Computed values

According to HSE, a random alloy of As2Te1.111Se1.889 in C2/m has an energy gap Eg from the VBM to the CB valley at k ≈ (0.62, 0, −0.49) of 0.95 eV, an energy gap Eg from the VBM to the CB valley at k ≈ (0.03, 0, 0.31) of 0.97 eV, an energy gap Eg from the VBM to the CB valley at k ≈ (0.26, 0, −0.47) of 0.99 eV and an energy gap to the conduction band edge at the zone-boundary point k = (1, 0, 0) of 1.13 eV.